With DFT-LDA, we obtain for CdZn3S3Se (Cm) a unit cell volume (16 atoms) of 328.9 Å³. Calculations on TaRhTe4 (Pmn21, no. 31) with r2SCAN+rVV10 yield a conventional cell volume of 637.9 Å³ and a number of atoms in the cell of 24. With SevenNet-0+D3(BJ) (machine-learned potential), we obtain for tetragonal barium dioxide (I4/mmm, no. 139) a cell volume V (Z = 2) of 101.9 Å³. Calculations on Nb3WO8 (R3m, no. 160) with rVV10 yield a unit cell volume (hexagonal axes) of 445.6 Å³ and a number of formula units Z of 3. Calculations on FeReS4 (P2/m, no. 10) with GGA-PBEsol yield a unit cell volume of 86.20 Å³ and a number of atoms in the cell of 6. Calculations on TiNb2TaC4 (P2/m, no. 10) with PET-OMat-S (machine-learned potential) yield a cell volume V of 88.75 Å³ and a number of atoms in the cell of 8. Calculations on AlIn5N6 (P31m) with GGA-PBE yield a unit cell volume (12 atoms) of 180.0 Å³. With r2SCAN+rVV10, we obtain for Ca4CdSe5 (R3m) a cell volume (hexagonal axes) of 1004 Å³ and a number of formula units Z of 3. With r²SCAN, we obtain for gallium sesquitelluride (Ga2Te3) (Imm2, no. 44) a unit cell volume (10 atoms) of 323.3 Å³ and a volume per atom of 32.33 Å³. Calculations on Sr2Nb5O9 (P4/mmm, no. 123) with GGA-PBE yield a volume of the conventional unit cell (Z = 1) of 210.9 Å³ and a volume per atom of 13.18 Å³. Calculations on HgCd3Se4 (P-43m, no. 215) with Stillinger-Weber (force field) yield a cell volume V of 222.4 Å³ and a number of formula units Z of 1. With r²SCAN, we obtain for NbW4Mo (Amm2, no. 38) a volume of the conventional unit cell (12 atoms) of 193.7 Å³ and a volume per atom of 16.15 Å³.